Computed values

Within r²SCAN with HSE06 band edges, a Hᵢ center in strontium calcium oxide (Sr₄CaO₅) (I4/m) (growth conditions most conducive to defect formation) is found to have a formation energy with the Fermi level at midgap of 1.11 eV.

Within r²SCAN with HSE06 band edges, substitutional praseodymium on the indium site in indium gallium oxide InGa7O12 (P-1) (in the growth that favours it most) is found to have a formation energy with the Fermi level at midgap of 1.50 eV.

Within r²SCAN+rVV10 with HSE06 band edges, a S_Te center in Ba₃SnTeS₄ (Cmcm) (growth conditions most conducive to defect formation) is found to have a formation energy with the Fermi level at midgap of 0.31 eV.

A S_Se center in cubic FeSe₂ (growth conditions most conducive to defect formation) was studied in r²SCAN with HSE06 band edges, where its formation energy with the Fermi level at midgap equals -0.27 eV.

Within r²SCAN+rVV10 with HSE06 band edges, a Cl_S center in strontium yttrium sulfide (SrY₂S₄) (Cmcm) (growth environment most conducive to this defect, lattice site 4c (0, 0.45, 0.25)) is found to have a formation energy with the Fermi level at midgap of -1.19 eV.

Within r²SCAN with HSE06 band edges, a N_S center in Mg₅SeS₄ (I4/mmm) (4e site at (0, 0, 0.3), most favorable growth conditions for the defect) is found to have a formation energy with the Fermi level at midgap of 1.16 eV.

Within r²SCAN with HSE06 band edges, a Sn_Bi center in Bi₄Ge₃O₁₂ (I4̄3d) (growth conditions most conducive to defect formation) is found to have a formation energy with the Fermi level at midgap of 1.47 eV.

Within r²SCAN with HSE06 band edges, interstitial H in brookite TiO2 (Pbca) (in the growth that favours it most) (remark: further charges may be stable) is found to have a formation energy with the Fermi level at midgap of -0.32 eV.